α-terbium(III) sulfide, N-on-S substitution (N_S), 4c lattice site at (0.12, 0.25, 0.94) in reduced coordinates by r2SCAN with HSE06 band edges (remark: 4f levels left out) → (+/-) level relative to the valence band maximum 0.85 eV, (+/-) level's depth below the conduction band minimum 0.47 eV
cubic dicalcium germanide, Ge interstitial (Geᵢ) by DD-RSH-CAM (remark: further charges may be stable) → (2+/+) level relative to the valence band maximum 0.67 eV, (2+/+) level's depth below the conduction band minimum 0.43 eV
ordered Mg₀.₇₅Hg₀.₂₅Te in P4̄3m, Li-on-Hg substitution (Li_Hg) by DD-RSH-CAM (remark: further charges may be stable) → (+/-) level relative to the valence band maximum 0.39 eV, (+/-) level's depth below the conduction band minimum 2.12 eV
HgCd2Se3 in Cc, interstitial Se by HSE06 → (2+/+) level relative to the valence band maximum 0.27 eV, (2+/+) level's depth below the conduction band minimum 0.66 eV, (+/0) level relative to the valence band maximum 0.40 eV, (+/0) level's depth below the conduction band minimum 0.53 eV
barium silver scandium selenide (BaAgScSe₃) in P2₁/m, Ba on the Sc site (Ba_Sc) by HSE06 → (0/-) level relative to the valence band maximum 0.03 eV, (0/-) level's depth below the conduction band minimum 1.39 eV
orthorhombic Sr2Si in Pnma, B on Si's site by r2SCAN with HSE06 band edges → (2+/0) level relative to the valence band maximum 0.46 eV, (2+/0) level's depth below the conduction band minimum 0.36 eV, (0/-) level relative to the valence band maximum 0.70 eV, (0/-) level's depth below the conduction band minimum 0.11 eV
CaBi₂Ta₂O₉ (calcium bismuth tantalate) in Cmc2₁, Ca monovacancy (V_Ca) by r2SCAN with HSE06 band edges → (-/2-) level relative to the valence band maximum 0.86 eV, (-/2-) level's depth below the conduction band minimum 3.39 eV
Cu4CdZnSn2S8 in P-42m, Li on Cd's site by HSE06 → (0/-) level relative to the valence band maximum 0.06 eV, (0/-) level's depth below the conduction band minimum 1.07 eV
magnesium platinum oxide (Mg₂Pt₃O₈) in C2/m, O interstitial (Oᵢ) by r2SCAN with HSE06 band edges (remark: further charges may be stable) → (0/-) level relative to the valence band maximum 2.96 eV, (0/-) level's depth below the conduction band minimum 0.08 eV
alpha-alumina, Ge–Zr complex (Ge_Al–Zr_Al) by HSE06 → (2+/0) level relative to the valence band maximum 4.67 eV, (2+/0) level's depth below the conduction band minimum 3.43 eV, (0/-) level relative to the valence band maximum 6.71 eV, (0/-) level's depth below the conduction band minimum 1.40 eV, (-/2-) level relative to the valence band maximum 6.93 eV, (-/2-) level's depth below the conduction band minimum 1.18 eV
barium scandium oxide (Ba₃Sc₄O₉) in R3̄m, Mg-on-Sc substitution (Mg_Sc), 6c lattice site at (0, 0, 0.28) in reduced coordinates by HSE06 → (+/0) level relative to the valence band maximum 0.49 eV, (+/0) level's depth below the conduction band minimum 4.46 eV, (0/-) level relative to the valence band maximum 0.51 eV, (0/-) level's depth below the conduction band minimum 4.44 eV
orthorhombic magnesium silicon nitride, Si monovacancy (V_Si) by HSE06 → (3-/4-) level relative to the valence band maximum 4.24 eV, (3-/4-) level's depth below the conduction band minimum 1.29 eV
heidornite (Na₂Ca₃B₅O₈(SO₄)₂(OH)₂Cl), Na monovacancy (V_Na) by HSE06 (remark: further charges may be stable) → (0/-) level relative to the valence band maximum 0.81 eV, (0/-) level's depth below the conduction band minimum 6.70 eV
lanthanum titanium oxide (La₂TiO₅) in Pnma, N-on-O substitution (N_O), 4c lattice site at (0.26, 0.25, 0.38) in reduced coordinates by r2SCAN with HSE06 band edges → (3+/2+) level relative to the valence band maximum 1.54 eV, (3+/2+) level's depth below the conduction band minimum 3.58 eV, (0/-) level relative to the valence band maximum 2.04 eV, (0/-) level's depth below the conduction band minimum 3.08 eV
BaIn2O4 in P21/m, F on O's site, site 2e at 0.04 0.25 0.69 by r2SCAN with HSE06 band edges → (+/0) level relative to the valence band maximum 3.67 eV, (+/0) level's depth below the conduction band minimum 0.03 eV
amorphous tungsten-oxygen (25 at.% W and 75 at.% O), S-on-O substitution (S_O), mean value for the sites sampled by HSE06 (remark: this method failed its lab check; a learned potential made the glass) → (2+/+) level relative to the valence band maximum 2.87 eV, (2+/+) level's depth below the conduction band minimum 0.89 eV, (+/0) level relative to the valence band maximum 1.88 eV, (+/0) level's depth below the conduction band minimum 1.88 eV, (2+/0) level relative to the valence band maximum 2.38 eV, (2+/0) level's depth below the conduction band minimum 1.39 eV